Computed values

Hole carriers in YAlGeO<sub>5</sub> (Pbam) was studied in r²SCAN with spin–orbit coupling (remark: The holes are so heavy that they may hop rather than move in bands, which the calculation assumes), where its thermoelectric power at 300 K and a carrier density of 1e+18 cm⁻³ equals 781 μV/K, its thermoelectric power at 300 K and a carrier density of 1e+19 cm⁻³ equals 583 μV/K, its thermoelectric power at 300 K and a carrier density of 1e+20 cm⁻³ equals 385 μV/K and its thermoelectric power at 300 K and a carrier density of 1e+21 cm⁻³ equals 189 μV/K.